r²SCAN run on Ge₂Pt₃Sc₂ (Pbam) finished: single-crystal elastic constant C11 = 237 GPa, single-crystal elastic constant C12 = 116 GPa, single-crystal elastic constant C13 = 122 GPa, single-crystal elastic constant C22 = 298 GPa, single-crystal elastic constant C23 = 108 GPa, single-crystal elastic constant C33 = 261 GPa
a hydrogen-like model (on r2SCAN's band mass) run on Cd₅O₆Zn (C2/m), silicon at an interstitial site (Siᵢ) (remark: a hydrogen-like estimate) finished: donor level below the CBM = 0.00 eV, ionization energy of the deepest defect level, measured from the nearer band edge = 0.06 eV
HSE06+SOC run on BaFPZn (P4/nmm), valence-band holes finished: thermoelectric power (TEP) at 900 K with doping of 1e+18 per cubic centimetre = 687 μV/K, thermoelectric power (TEP) at 900 K with doping of 1e+19 per cubic centimetre = 498 μV/K, thermoelectric power (TEP) at 900 K with doping of 1e+20 per cubic centimetre = 300 μV/K, thermoelectric power (TEP) at 900 K with doping of 1e+21 per cubic centimetre = 104 μV/K
r2SCAN+rVV10 run on CaS₄SnSr₂ (P2/m) finished: modulus of elasticity in shear = 34.6 GPa, tensile modulus = 86.6 GPa, lateral contraction ratio ν = 0.25, density ρ = 3.75 g/cm³, bulk modulus B = 58.0 GPa, AU = 0.88
r2SCAN+rVV10 run on Tl2PbPuSe4 (P2/m) finished: size of the spin moment per plutonium atom with spin-orbit interaction included = 4.12 μ_B
SCAN+rVV10 run on CrN (I4/mmm) finished: magnetization M = 0.00 μB/atom
r2SCAN+rVV10 run on AgGaP2S6 (Pbca) finished: ⟨V_Bader⟩(Ag) = 20.9 Å³, ⟨V_Bader⟩(Ga) = 12.4 Å³, ⟨V_Bader⟩(P) = 11.1 Å³, ⟨V_Bader⟩(S) = 28.4 Å³
GGA-PBEsol run on AuCs (Pm3̄m), pressure: 8 GPa (remark: doubtful) finished: me* = 0.06 m_0
r²SCAN run on GaO₆RhTa (P4₂nm) finished: mean Bader effective charge QB of Ga = 2.05 e, mean Bader effective charge QB of Rh = 1.70 e, mean Bader effective charge QB of Ta = 3.05 e, mean Bader effective charge QB of O = -1.13 e
r2SCAN+rVV10 run on Fm-3m YSe(100) on R-3m RbTmO2(10-11), fit 2 (remark: this method failed a lab check: work of separation) finished: work of separation = 0.457 J/m2
r²SCAN run on ZrRhIr2 (P4/mmm) finished: cell volume per atom = 15.4 A^3/atom
r2SCAN+SOC run on CoIr₉V₂ (P4/mmm) finished: m_orb(V) for M ∥ c = -0.005 μ_B, V orbital moment for magnetization along the a axis = 0.010 μ_B, Co orbital moment for magnetization along the a axis = 0.083 μ_B
r²SCAN run on Mg₂N₂Zn (I4/mmm) finished: average frequency weighted by the Mg partial VDOS = 302 cm^-1, average frequency weighted by the Zn partial VDOS = 186 cm^-1, average frequency weighted by the N partial VDOS = 483 cm^-1
r2SCAN+rVV10 run on Br₆HgRu (C2/m) finished: m*e (∥ layers) = 5.2 m_0, electron density-of-states effective mass = 8.1 m_0, 300 K effective density of conduction-band states NC = 5.8e+20 cm⁻³, energy difference from the first conduction band to the next with the same spin = 0.00 eV, effective hole mass = 1.2 m_0, in-plane hole mass = 1.1 m_0
r²SCAN run on amorphous Si63Mg21B16 oxynitride with 58% N (remark: a learned potential made the glass) finished: ε(0) = 8.053
HSE06+SOC run on SSeSnSr (Pmm2) finished: Seebeck coefficient at zero doping and 300 K with 1/τ(E) ∝ DOS(E) = 265 μV/K, Seebeck coefficient at zero doping and 600 K with 1/τ(E) ∝ DOS(E) = 106 μV/K, Seebeck coefficient at zero doping and 900 K with 1/τ(E) ∝ DOS(E) = 50 μV/K
r2SCAN+D3(BJ) run on LaNbO₄ (Cmc2₁) finished: average ε∞ = 5.006, isotropically averaged refractive index n(λ → ∞) = 2.237 [expt.: LaNbO4 (C2/c): refractive index = 2.105 (at 589 nm, middle principal value)]
r²SCAN run on HfMnRhZr(001) surface (P4mm), Zr termination above Mn finished: WF = 3.89 eV
r2SCAN+DMFT at 600 K with a fixed double counting run on Mn5BeB2 (I4/mcm), double counting: fixed, bands: r2scan, kelvin: 600 finished: DMFT magnetic-ion character of the band-edge states (lesser of the two edge values, 0 if there is no gap or a broad band defines it) = 0.00 %
LDA run on BiNa₂O₄Y (P2/m), pressure: 2.5 GPa finished: calculated VBM–CBM gap = 2.19 eV
r²SCAN run on Ge₂LaLiMg₂ (P3̄m1) finished: La 5d projected DOS at the Fermi level (states/eV per La atom) = 0.17, La 4f projected DOS at the Fermi level (states/eV per La atom) = 0.025, Ge 4s projected DOS at the Fermi level (states/eV per Ge atom) = 0.002, Ge 4p projected DOS at the Fermi level (states/eV per Ge atom) = 0.073
r2SCAN+rVV10 run on C10H8B2N4F4 (C2/m) finished: distance to the convex hull = 237 meV/atom, E_coh = 5.31 eV per atom, density ρ = 1.78 g/cm³
r²SCAN run on CuLiSr(112) surface (Pnma) finished: WF = 2.80 eV
HSE run on RuSSe(110) surface (P2₁3), S termination above Ru₂SeS, from the bulk band edges finished: surface ionization potential (IP) = 5.89 eV